YbCa2O3 (No. 164)
functional: r2SCAN meta-GGA
net magnetisation: 0.00 μB per formula unit

CuPI5 (No. 58)
functional: r²SCAN+rVV10
net magnetisation: 0.00 μB per formula unit

Rb4Si11O24 (No. 81)
functional: r2SCAN meta-GGA
net magnetisation: 0.00 μB per formula unit

Sr2LuGaO5 (Ima2)
functional: DFT (PBEsol)
net magnetisation: 0.00 μB per formula unit

NiCoFe8 (No. 156)
functional: r2SCAN meta-GGA
remark: another spin order may be lower
net magnetisation: 24.86 μB per formula unit

Co2SmB2 (No. 139)
functional: r2SCAN meta-GGA
remark: 4f moments left out
net magnetisation: 0.00 μB per formula unit

Ir3Cr (No. 194)
functional: DFT (PBEsol)
net magnetisation: 0.38 μB per formula unit

ZrPd2P2 (I4/mmm)
functional: r2SCAN meta-GGA
net magnetisation: 0.00 μB per formula unit

La2SrO4 (No. 122)
functional: r2SCAN meta-GGA
net magnetisation: 0.00 μB per formula unit

MoNpBa2O6 (No. 87)
functional: r2SCAN meta-GGA
net magnetisation: 0.00 μB per formula unit

GaMnSe2I (No. 10)
functional: PBE+U
net magnetisation: 0.00 μB per formula unit

Li4SnRuO6 (C2)
functional: r2SCAN meta-GGA
net magnetisation: 2.00 μB per formula unit

Cu2MgGe2 (No. 139)
functional: r2SCAN meta-GGA
net magnetisation: 0.00 μB per formula unit

NiW2C2 (No. 139)
functional: r2SCAN meta-GGA
net magnetisation: 0.00 μB per formula unit

Al4Ir2RhTi (No. 166)
functional: r2SCAN meta-GGA
net magnetisation: 0.00 μB per formula unit

ZnFe3 (No. 123)
functional: r2SCAN meta-GGA
net magnetisation: 8.15 μB per formula unit

Ni5Ir (C2/m)
functional: r²SCAN+rVV10
net magnetisation: 4.83 μB per formula unit

rubidium tetrafluoroaluminate (No. 59)
functional: r2SCAN meta-GGA
net magnetisation: 0.00 μB per formula unit

CuPrS2 (No. 14)
functional: r2SCAN meta-GGA
remark: 4f moments left out
net magnetisation: 0.00 μB per formula unit

FeMn6O8 (No. 12)
functional: r2SCAN meta-GGA
remark: another spin order may be lower
net magnetisation: 19.75 μB per formula unit

Co2HoB2 (No. 139)
functional: DFT (PBE)
remark: 4f moments left out
net magnetisation: 0.00 μB per formula unit

RhLi3O4 (No. 65)
functional: TASK
net magnetisation: 0.00 μB per formula unit

VScO3 (No. 62)
functional: Hartree-Fock
remark: other calculations of this phase find no net moment
net magnetisation: 2.0 μB per formula unit

Ni3Pt (No. 166)
functional: r2SCAN meta-GGA
net magnetisation: 2.90 μB per formula unit

NiAu (P-6m2)
functional: DFT (PBEsol)
net magnetisation: 0.34 μB per formula unit

CoNiMo2 (No. 156)
functional: r2SCAN meta-GGA
remark: another spin order may be lower
net magnetisation: 1.56 μB per formula unit

Mn2GeSe5 (No. 166)
functional: r²SCAN+rVV10
remark: the magnetic order is undecided
net magnetisation: 6.36 μB per formula unit

AlFe2B2 MAB phase
functional: DFT-LDA
net magnetisation: 2.06 μB per formula unit

LiCoNbO4 (P4322)
functional: r2SCAN meta-GGA
remark: another spin order may be lower
net magnetisation: 3.00 μB per formula unit

Pt9Ba2B6 (No. 191)
functional: r2SCAN meta-GGA
net magnetisation: 0.00 μB per formula unit

La3NiFeS7 (P63)
functional: r2SCAN meta-GGA
net magnetisation: 0.00 μB per formula unit

BeB2C2 (Pmmn)
functional: r²SCAN+rVV10
net magnetisation: 0.00 μB per formula unit